Simulation summary

Within r2SCAN, Er11Au3 (space group P21/m) is found to have a unit cell volume of 755.7 Å³ and a number of atoms in the cell of 28.

Within HISS, BaPt (space group P63/mmc) is found to have a unit-cell volume of 122.1 Å³ and a number of atoms in the cell of 4.

NiPd (space group R-3m) was studied in PBEsol, where its cell volume V (hexagonal axes) equals 152.3 Å³, its number of atoms in the cell equals 12 and its volume per atom equals 12.69 Å³.

Within PBEsol, HgMnF4 (space group P-43m) is found to have a unit-cell volume (Z = 1) of 110.4 Å³.

Within PET-MAD-S 1.6 (machine-learned potential), IrCu3 (space group I4/mmm) is found to have a cell volume V of 98.22 Å³, a number of formula units Z of 2 and a volume per atom of 12.28 Å³.

Within LDA, HfZrRh2P2 (space group R3m) is found to have a unit-cell volume (hexagonal axes, 18 atoms) of 304.3 Å³.

Within PBE, InNiPdSn (space group P3m1) is found to have a cell volume of 83.09 Å³ and a number of atoms in the cell of 4.

SrCa3Ir2Au2In8 (space group Cm) was studied in PET-OMat-S (machine-learned potential), where its volume of the unit cell equals 774.3 Å³ and its number of formula units Z equals 2.

Within PBE, orthorhombic ZnGeN2 (space group Pna21) is found to have a unit cell volume of 188.4 Å³, a number of atoms in the cell of 16 and a volume per atom of 11.78 Å³.

Mg10N4SeS3 (space group P1) was studied in HSE12s+SOC, where its unit cell volume equals 269.2 Å³, its number of formula units Z equals 1 and its volume per atom equals 14.95 Å³.

TlLa2TaMo2O12 (space group P-1) was studied in r2SCAN, where its volume of the unit cell equals 539.3 Å³, its number of atoms in the cell equals 36 and its volume per atom equals 14.98 Å³.

Within vdW-DF-C09, Cu3ScS4 (space group Cmmm) is found to have a cell volume V (16 atoms) of 246.1 Å³.

Within HSE06, Ba3Cu6Si2Ge (space group C2/m) is found to have a volume of the conventional unit cell of 527.0 Å³ and a number of formula units Z of 2.

Within r2SCAN, ScGaAl2O6 (space group P21/m) is found to have a volume of the unit cell (Z = 2) of 212.2 Å³.

Cu2MnAl Heusler alloy was studied in r2SCAN, where its cell volume equals 206.6 Å³ and its number of atoms in the cell equals 16.

Within r2SCAN+rVV10, rhombohedral BaTiO3 is found to have a volume of the conventional unit cell (hexagonal axes) of 192.6 Å³ and a number of formula units Z of 3.

Within r2SCAN, CsRbAu2 (space group Amm2) is found to have a cell volume V of 305.5 Å³ and a number of formula units Z of 2.

Within PBEsol0+SOC, Ba4SbI5 (space group C2/m) is found to have a cell volume of 985.2 Å³ and a number of formula units Z of 2.

Within r2SCAN+U, Na9FeMo6O24 (space group R-3) is found to have a cell volume V (hexagonal axes, Z = 6) of 3605 Å³.

Pb3Cr2(PO4)4 (space group P21/c) was studied in r2SCAN+U, where its cell volume (50 atoms) equals 671.0 Å³ and its volume per atom equals 13.42 Å³.

Within rigid-ion Morse (force field), GeSi3O8 (space group P-4) (remark: doubtful) is found to have a cell volume V of 215.1 Å³ and a number of formula units Z of 1.

Within HSE12+SOC, ScGe2SbSe4S (space group Cm) is found to have a volume of the unit cell of 459.8 Å³, a number of atoms in the cell of 18 and a volume per atom of 25.55 Å³.

In3Ga2P2Sb3 (space group C2) was studied in PET-MAD-S 1.6 (machine-learned potential), where its volume of the conventional unit cell equals 570.1 Å³, its number of atoms in the cell equals 20 and its volume per atom equals 28.51 Å³.

Pt7Cu (space group Fm-3m) was studied in PBEsol, where its cell volume (32 atoms) equals 467.8 Å³ and its volume per atom equals 14.62 Å³.

Fe2N (space group P-1) was studied in r2SCAN, where its unit cell volume equals 122.6 Å³ and its number of atoms in the cell equals 12.

Within HSEsol, ScAlCO (space group P63mc) is found to have a volume of the unit cell (Z = 2) of 90.80 Å³.

LaMgO (space group P4/nmm) was studied in vdW-DF3-opt2, where its unit cell volume (Z = 2) equals 113.6 Å³.

Within r2SCAN, Er2Zn17 (space group R-3m) is found to have a conventional cell volume (hexagonal axes, Z = 3) of 870.4 Å³.

CoIrO3 (space group P-421m) was studied in r2SCAN+U, where its unit cell volume (80 atoms) equals 892.8 Å³.

NaBiS2 (space group R-3m) was studied in SevenNet-0 (machine-learned potential), where its unit cell volume (hexagonal axes) equals 293.3 Å³, its number of atoms in the cell equals 12 and its volume per atom equals 24.44 Å³.

LiBa2AgP2 (space group P-6m2) was studied in LDA, where its volume of the unit cell (Z = 1) equals 145.6 Å³.

Within EAM (force field), Fe7Co2Al3 (space group C2/m) is found to have a unit cell volume of 297.2 Å³ and a number of atoms in the cell of 24.